First-principles data

V$_2$Te$_3$ [C2/m] | r2SCAN+rVV10 | mean V Bader volume 12.1 Å³ | mean Te Bader volume 35.0 Å³
Sr$_3$Ag$_7$Sb$_4$ [C2/m] | r2SCAN | mean Sr Bader volume 19.4 Å³ | mean Ag Bader volume 22.1 Å³ | mean Sb Bader volume 32.1 Å³
MoFe$_2$Pt$_5$ [Pbam] | r2SCAN | mean Mo Bader volume 12.8 Å³ | mean Fe Bader volume 9.9 Å³ | mean Pt Bader volume 16.9 Å³
Y2PdSn3 [Cm] | r2SCAN | mean Y Bader volume 17.5 Å³ | mean Pd Bader volume 24.4 Å³ | mean Sn Bader volume 28.6 Å³